Task: estimate the r2SCAN with the gap of HSE06, with independent particles result for CaLaMgO6Ta [Pc, #7].
Answer: maximum principal long-wavelength index of refraction 2.01 and Wemple–DiDomenico oscillator energy 9.9 eV